{"formula": "Mn2CoIn", "sg": "No. 44", "xc": "r2SCAN", "density [g/cc]": 7.78, "cohesive energy [eV atom⁻¹]": 3.44, "density of states at the Fermi level [per eV per atom]": 0.35}
{"formula": "LaMgSi", "sg": "No. 62", "xc": "r2SCAN", "density [g/cc]": 4.34, "energy relative to the most stable decomposition products [meV atom⁻¹]": 32, "cohesive energy [eV atom⁻¹]": 4.01, "density of states at the Fermi level [per eV per atom]": 0.47}
{"formula": "LaYGeI2", "sg": "No. 160", "xc": "BEEF-vdW", "density [g/cc]": 4.93}
{"formula": "Li2MgPt2Al3", "sg": "No. 115", "xc": "r2SCAN", "density [g/cc]": 7.36, "energy relative to the most stable decomposition products [meV atom⁻¹]": -5, "cohesive energy [eV atom⁻¹]": 4.21, "density of states at the Fermi level [per eV per atom]": 0.28}
{"formula": "NaVH5", "sg": "P4/nmm", "xc": "PBE", "density [g/cc]": 2.55, "cohesive energy [eV atom⁻¹]": 2.63, "density of states at the Fermi level [per eV per atom]": 0.05}
{"formula": "Co5Ni4Be11", "sg": "No. 123", "xc": "r2SCAN", "density [g/cc]": 6.16, "cohesive energy [eV atom⁻¹]": 4.52, "density of states at the Fermi level [per eV per atom]": 0.258}
{"formula": "Cu4TiS4", "sg": "No. 160", "xc": "PBE", "density [g/cc]": 4.31, "energy relative to the most stable decomposition products [meV atom⁻¹]": -54, "cohesive energy [eV atom⁻¹]": 4.13}
{"formula": "BiInTe2", "sg": "No. 166", "xc": "r2SCAN+rVV10", "density [g/cc]": 7.33, "energy relative to the most stable decomposition products [meV atom⁻¹]": 44, "cohesive energy [eV atom⁻¹]": 2.84, "density of states at the Fermi level [per eV per atom]": 0.03}
{"formula": "NaPa3O8", "sg": "No. 166", "xc": "optB86b-vdW", "density [g/cc]": 8.48}
{"formula": "ordered Ba0.5Sr0.5TiO3", "sg": "No. 160", "xc": "r2SCAN", "density [g/cc]": 5.54, "energy relative to the most stable decomposition products [meV atom⁻¹]": 9, "cohesive energy [eV atom⁻¹]": 6.45}
{"formula": "As3P", "sg": "R-3m", "xc": "r2SCAN", "density [g/cc]": 3.85, "cohesive energy [eV atom⁻¹]": 2.97}
{"formula": "NaNb3Se6", "sg": "No. 189", "xc": "r2SCAN", "density [g/cc]": 5.22, "cohesive energy [eV atom⁻¹]": 4.67, "density of states at the Fermi level [per eV per atom]": 0.67}